| Compound | Symmetry | Functional | Result |
|---|---|---|---|
| tin triphosphide | Pmm2, orthorhombic | vdW-DF3-opt2 | unit-cell volume 78.02 Å³; number of formula units Z 1 |
| Hf2In5C | R-3m | r2SCAN+rVV10 | unit-cell volume (hexagonal axes) 513.6 Å³; number of atoms in the cell 24; volume per atom 21.40 Å³ |